DFT results

HSE06 with spin–orbit coupling run on Ag1 In5 S4 Se4 (space group P-42m, #111) finished: σ/τ at zero doping and T = 900 K = 0.0059 ×10¹⁸ per Ω m s
r2SCAN with spin–orbit coupling run on TlAlSe2 (space group I4/mcm) (remark: The undoped crystal's own electrons and holes change the coefficient by 10 μV/K or more up to 10¹⁸ per cm³ at 600 K and up to 10¹⁹ at 900 K, and the second set's often at heavier doping and lower temperature too. Those values hang on the gap, and on giving electrons and holes the same relaxation time. r2SCAN usually makes a gap too narrow. HSE06 gives these bands a gap of 0.79 eV) finished: undoped electrical conductivity over relaxation time along the a axis at 600 K = 0.010 ×10¹⁸ per Ω m s, undoped electrical conductivity over relaxation time along the a axis at 900 K = 0.13 ×10¹⁸ per Ω m s, relaxation-time-normalized electrical conductivity of the undoped crystal parallel to the c axis at 600 K = 0.013 ×10¹⁸ per Ω m s, relaxation-time-normalized electrical conductivity of the undoped crystal parallel to the c axis at 900 K = 0.19 ×10¹⁸ per Ω m s
HSE06 with spin–orbit coupling run on Ba5Cd2Sb4O2 (space group C2/m) finished: σ/τ at zero doping and T = 300 K = 0.0016 ×10¹⁸ per Ω m s, σ/τ at zero doping and T = 600 K = 0.16 ×10¹⁸ per Ω m s, σ/τ at zero doping and T = 900 K = 0.94 ×10¹⁸ per Ω m s
HSE06 with spin–orbit coupling run on chalcopyrite MgSnAs2 finished: σ/τ at zero doping and T = 900 K = 0.0017 ×10¹⁸ per Ω m s
HSE06 with spin–orbit coupling run on Hg2 Mg1 Se3 (space group Imm2, #44) finished: undoped electrical conductivity over relaxation time along the a axis at 600 K = 0.00077 ×10¹⁸ per Ω m s, undoped electrical conductivity over relaxation time along the a axis at 900 K = 0.026 ×10¹⁸ per Ω m s, intrinsic electrical conductivity in the b direction divided by the relaxation time at 600 K = 0.00060 ×10¹⁸ per Ω m s, intrinsic electrical conductivity in the b direction divided by the relaxation time at 900 K = 0.020 ×10¹⁸ per Ω m s, relaxation-time-normalized electrical conductivity of the undoped crystal parallel to the c axis at 600 K = 0.00060 ×10¹⁸ per Ω m s, relaxation-time-normalized electrical conductivity of the undoped crystal parallel to the c axis at 900 K = 0.021 ×10¹⁸ per Ω m s
r2SCAN with spin–orbit coupling run on Ruddlesden-Popper Ba4Zr3S10 (space group I4/mmm, #139) (remark: The undoped crystal's own electrons and holes change the coefficient by 10 μV/K or more up to 10¹⁸ per cm³ at 600 K and up to 10¹⁹ at 900 K, and the second set's often at heavier doping and lower temperature too. Those values, of which some even have their sign reversed, hang on the gap, and on giving electrons and holes the same relaxation time. r2SCAN usually makes a gap too narrow. HSE06 gives these bands a gap of 1.18 eV) finished: undoped electrical conductivity over relaxation time along the a axis at 600 K = 0.016 ×10¹⁸ per Ω m s, undoped electrical conductivity over relaxation time along the a axis at 900 K = 0.28 ×10¹⁸ per Ω m s
HSE06 with spin–orbit coupling run on Ba2 Sb2 Zn1 (space group Ibam, #72) finished: relaxation-time-normalized electrical conductivity of the undoped crystal parallel to the c axis at 300 K = 1.9e-05 ×10¹⁸ per Ω m s, relaxation-time-normalized electrical conductivity of the undoped crystal parallel to the c axis at 600 K = 0.018 ×10¹⁸ per Ω m s, relaxation-time-normalized electrical conductivity of the undoped crystal parallel to the c axis at 900 K = 0.24 ×10¹⁸ per Ω m s
HSE06 with spin–orbit coupling run on β-indium(II) selenide (space group P63/mmc, #194) finished: σ/τ at zero doping and T = 600 K = 3.3e-05 ×10¹⁸ per Ω m s, σ/τ at zero doping and T = 900 K = 0.0027 ×10¹⁸ per Ω m s
r2SCAN with spin–orbit coupling run on wurtzite ZnTe (space group P63mc) finished: undoped electrical conductivity over relaxation time along the a axis at 900 K = 0.00016 ×10¹⁸ per Ω m s, relaxation-time-normalized electrical conductivity of the undoped crystal parallel to the c axis at 900 K = 0.00012 ×10¹⁸ per Ω m s
HSE06 with spin–orbit coupling run on IrSbSe4 (space group C2/m) finished: undoped electrical conductivity over relaxation time along the best-conducting direction at 600 K = 0.0018 ×10¹⁸ per Ω m s, undoped electrical conductivity over relaxation time along the best-conducting direction at 900 K = 0.067 ×10¹⁸ per Ω m s, second-largest principal value of intrinsic σ/τ at 600 K = 0.00057 ×10¹⁸ per Ω m s, second-largest principal value of intrinsic σ/τ at 900 K = 0.028 ×10¹⁸ per Ω m s, smallest principal value of intrinsic σ/τ at 600 K = 0.00056 ×10¹⁸ per Ω m s, smallest principal value of intrinsic σ/τ at 900 K = 0.024 ×10¹⁸ per Ω m s
HSE06 hybrid DFT run on thulium pentaphosphide (space group P21/m, #11) finished: undoped electrical conductivity over relaxation time along the best-conducting direction at 600 K = 0.0070 ×10¹⁸ per Ω m s, undoped electrical conductivity over relaxation time along the best-conducting direction at 900 K = 0.12 ×10¹⁸ per Ω m s, second-largest principal value of intrinsic σ/τ at 600 K = 0.0046 ×10¹⁸ per Ω m s, second-largest principal value of intrinsic σ/τ at 900 K = 0.074 ×10¹⁸ per Ω m s, smallest principal value of intrinsic σ/τ at 600 K = 0.0040 ×10¹⁸ per Ω m s, smallest principal value of intrinsic σ/τ at 900 K = 0.069 ×10¹⁸ per Ω m s
r2SCAN with spin–orbit coupling run on Ge4 S6 Si1 (space group Cc, #9) finished: σ/τ at zero doping and T = 900 K = 0.00020 ×10¹⁸ per Ω m s